First-principles data

monoclinic Hg2Sb4O5Br4 [C2, monoclinic]
functional: r²SCAN
magnetic moment: 0.00 μB per formula unit

NbP [P-6m2]
functional: r²SCAN
total magnetic moment: 0.00 μB per formula unit

D022 VPt3
functional: DFT-LDA
net magnetic moment per formula unit: 0.09 μB

rhombohedral Zr12Al8N3 [R32, rhombohedral]
functional: r²SCAN
remark: the magnetic order is undecided
total magnetic moment: 1.70 μB per formula unit

triclinic CuMnO2 [P-1, triclinic]
functional: LAK
net moment: 0.00 μB per formula unit

orthorhombic HeCoF3 [Cmmm, orthorhombic]
functional: r²SCAN+U
total magnetic moment: 0.00 μB/formula unit

monoclinic CaBiMgSbO6 [P21, monoclinic]
functional: HSE
magnetic moment per formula unit: 0.00 μB

tetragonal Co2GeSi [P4/mmm, tetragonal]
functional: r²SCAN
remark: another spin order may be lower
magnetic moment: 1.44 μB per formula unit

monoclinic Li2ZnGaAlS5 [C2, monoclinic]
functional: r²SCAN+rVV10
total magnetic moment per formula unit: 0.00 μB

kamiokite (Fe2Mo3O8)
functional: r²SCAN+U
net moment: 0.00 μB per formula unit

ZrGeMoO6 [P42nm]
functional: r²SCAN+U
magnetic moment: 0.00 μB per formula unit

cubic Sc2AgTl [Fm-3m, cubic]
functional: r²SCAN+rVV10
total magnetic moment: 0.00 μB per formula unit

Cd2SeCl2 [P3m1]
functional: r²SCAN+D4
magnetic moment: 0.00 μB per formula unit

Y8C3N [R-3m]
functional: r²SCAN+rVV10
total magnetic moment: 1.38 μB/formula unit

orthorhombic TcP [Pnma, orthorhombic]
functional: r²SCAN
magnetic moment per formula unit: 0.00 μB

monoclinic V2WO8 [Cm, monoclinic]
functional: r²SCAN
net moment per formula unit: 0.00 μB

tetragonal HgZnSe2 [P-4m2, tetragonal]
functional: r²SCANh
total magnetic moment: 0.00 μB per formula unit

rhombohedral NiI3 [R-3, rhombohedral]
functional: r²SCAN+U+rVV10
net magnetic moment per formula unit: 0.00 μB

Li5Ag4GeSb2 [P3m1]
functional: r²SCAN
total magnetic moment: 0.00 μB per formula unit

orthorhombic PaC (protactinium monocarbide) [Pmm2, orthorhombic]
functional: r²SCAN+rVV10
magnetic moment: 0.00 μB per formula unit

orthorhombic MnWB4 [Immm, orthorhombic]
functional: r²SCAN
remark: another spin order may be lower
total spin moment: 3.77 μB per formula unit

orthorhombic CdCr2SeS3 [Imm2, orthorhombic]
functional: r²SCAN
magnetic moment: 6.00 μB/formula unit

Na6MnO4 [P63mc]
functional: r²SCAN
remark: other calculations of this phase find no net moment
net magnetic moment: 5.00 μB per formula unit

tetragonal Co5Ni4 [I4/mmm, tetragonal]
functional: r²SCAN
total magnetic moment per formula unit: 11.80 μB